ordered Ge0.125Si0.875 (P-4m2, No. 115), (001) in-plane biaxial strain of +4.5%, no out-of-plane cell relaxation
functional: DFT (r2SCAN)
calculated electronic band gap: 0.4 eV